DFT results

Formula & Space group & System & Functional & Remark & Result \\
\hline
orthorhombic magnesium silicon diphosphide & Pna2_1 & P self-interstitial & HSE06 hybrid DFT & further charges may be stable & transition level above valence band (+3/+1) 0.42 eV; transition level below conduction band (+3/+1) 2.12 eV; transition level above valence band (+1/0) 1.07 eV; transition level below conduction band (+1/0) 1.48 eV; transition level above valence band (0/-1) 1.15 eV; transition level below conduction band (0/-1) 1.39 eV \\
zinc-blende indium monophosphide & F-43m & pair made of Mg at the In position and an In vacancy & HSE06 hybrid DFT & Mg_In–v_In(0) can rearrange into a lower defect; the host may rearrange around Mg_In–v_In(0); Mg_In–v_In can rearrange into a lower defect & transition level above valence band (0/-3) 1.17 eV; transition level below conduction band (0/-3) 0.18 eV \\
monoclinic Ag2CdSiSe3S & Cm & In at the Cd position & HSE06 hybrid DFT & - & transition level above valence band (+1/-1) 1.34 eV; transition level below conduction band (+1/-1) 0.18 eV \\
monoclinic Bi10O12(SeO4)3 & C2 & Bi self-interstitial & r2SCAN with HSE06 band edges & - & transition level above valence band (+3/+1) 1.57 eV; transition level below conduction band (+3/+1) 2.33 eV \\
orthorhombic Ra2B5O9I & Pnn2 & O self-interstitial & r2SCAN with HSE06 band edges & further charges may be stable & transition level above valence band (0/-2) 2.55 eV; transition level below conduction band (0/-2) 2.80 eV \\
trigonal Ba3P6O6N8 & P-3 & C at the O position & r2SCAN with HSE06 band edges & further charges may be stable & transition level above valence band (+4/+3) 0.06 eV; transition level below conduction band (+4/+3) 5.96 eV; transition level above valence band (+3/+2) 0.24 eV; transition level below conduction band (+3/+2) 5.79 eV; transition level above valence band (+2/+1) 0.76 eV; transition level below conduction band (+2/+1) 5.26 eV \\
xenotime-type holmium(III) arsenate & - & N at the O position & HSE06 hybrid DFT & 4f levels left out & transition level above valence band (+3/+2) 0.29 eV; transition level below conduction band (+3/+2) 5.78 eV; transition level above valence band (+2/+1) 1.12 eV; transition level below conduction band (+2/+1) 4.95 eV; transition level above valence band (+1/0) 1.48 eV; transition level below conduction band (+1/0) 4.59 eV \\
titanium(IV) oxide-II & Pbcn & Ti self-interstitial & HSE06 hybrid DFT & further charges may be stable & transition level above valence band (+4/+3) 3.15 eV; transition level below conduction band (+4/+3) 1.04 eV; transition level above valence band (+3/+2) 3.36 eV; transition level below conduction band (+3/+2) 0.83 eV; transition level above valence band (+2/+1) 3.57 eV; transition level below conduction band (+2/+1) 0.62 eV \\
triclinic CaBi6V4O20 & P-1 & O vacancy, 2i site at (0.06, 0.81, 0.42) & DD-RSH-CAM & further charges may be stable & transition level above valence band (+2/+1) 2.96 eV; transition level above valence band (+1/0) 4.57 eV \\
rhombohedral Cu3VTe3S & R3m & S vacancy & r2SCAN with HSE06 band edges & - & transition level above valence band (+1/0) 0.48 eV; transition level below conduction band (+1/0) 0.56 eV \\
orthorhombic caesium thiocyanate & Pnma & F at the S position & r2SCAN+rVV10 with HSE06 band edges & - & transition level above valence band (0/-1) 2.07 eV; transition level below conduction band (0/-1) 3.38 eV \\
orthorhombic Sr2ScGaS5 & Cmc2_1 & N at the S position, on the 4a site, fractional coordinates 0, 0.05, 0.64 & HSE06 hybrid DFT & - & transition level above valence band (0/-1) 0.88 eV; transition level below conduction band (0/-1) 2.05 eV \\
monoclinic hafnium(IV) oxide & P2_1/c & pair made of Sc at the Hf position and Ti at the Hf position & r2SCAN meta-GGA & - & transition level above valence band (-1/-2) 3.61 eV; transition level above valence band (-2/-3) 4.60 eV \\
monoclinic AgIr(SO4)2 & C2/m & H at an interstitial site & DD-RSH-CAM & - & transition level above valence band (+1/0) 3.10 eV; transition level below conduction band (+1/0) 2.78 eV; transition level above valence band (0/-1) 4.38 eV; transition level below conduction band (0/-1) 1.50 eV \\
rhombohedral tribarium diarsenate & R-3m & Cl at the O position, 6c site (0, 0, 0.33) & DD-RSH-CAM & - & transition level above valence band (+1/-1) 5.11 eV; transition level below conduction band (+1/-1) 3.20 eV \\
amorphous SiO2 & - & Cd on Si's site, mean over sites & HSE06 hybrid DFT & this method failed its lab check; a learned potential made the glass; HSE06 spreads holes too much in silica & transition level above valence band (0/-1) 3.49 eV; transition level below conduction band (0/-1) 4.01 eV; transition level above valence band (-1/-2) 3.94 eV; transition level below conduction band (-1/-2) 3.55 eV \\
Bi2Mg4O9 & P-3c1 & interstitial H & DD-RSH-CAM & - & transition level above valence band (+1/0) 3.26 eV; transition level below conduction band (+1/0) 0.74 eV; transition level above valence band (0/-1) 3.86 eV; transition level below conduction band (0/-1) 0.14 eV \\
wurtzite aluminium nitride & - & pair made of S at the N position and a N vacancy & PBE0 & S_N–v_N(+4) may not be converged & transition level above valence band (+4/+3) 0.79 eV \\
trigonal Sr2Zn2O2SeS & P3m1 & O vacancy, on the 1c lattice site with fractional coordinates 2/3, 1/3, 0.94 & r2SCAN with HSE06 band edges & further charges may be stable & transition level above valence band (+2/+1) 1.15 eV; transition level below conduction band (+2/+1) 1.95 eV; transition level above valence band (+1/0) 1.56 eV; transition level below conduction band (+1/0) 1.54 eV \\
orthorhombic BaZn2Si2O7 & Cmcm & Si vacancy & r2SCAN with HSE06 band edges & - & transition level above valence band (-1/-2) 2.86 eV; transition level below conduction band (-1/-2) 2.41 eV; transition level above valence band (-2/-4) 3.77 eV; transition level below conduction band (-2/-4) 1.50 eV \\
K2NiF4-type distrontium stannate & I4/mmm & Sn self-interstitial & HSE06 hybrid DFT & further charges may be stable & transition level above valence band (+4/+2) 1.89 eV; transition level below conduction band (+4/+2) 2.62 eV; transition level above valence band (+2/0) 3.88 eV; transition level below conduction band (+2/0) 0.63 eV \\
yavapaiite-type BaGe(PO4)2 & - & H at an interstitial site & DD-RSH-CAM & - & transition level above valence band (+1/-1) 6.47 eV; transition level below conduction band (+1/-1) 2.62 eV \\
monoclinic Ca5(BO3)3F & Cm & N at the O position, Wyckoff 4b, (x, y, z) = (0.43, 0.23, 0.24) & HSE06 hybrid DFT & - & transition level above valence band (+1/0) 0.95 eV; transition level below conduction band (+1/0) 5.09 eV; transition level above valence band (0/-1) 2.72 eV; transition level below conduction band (0/-1) 3.32 eV \\
monoclinic zirconium(IV) oxide & - & pair made of C at the O position and Ge at the Zr position & r2SCAN meta-GGA & - & transition level above valence band (+4/+2) 1.76 eV; transition level above valence band (+2/-2) 2.53 eV \\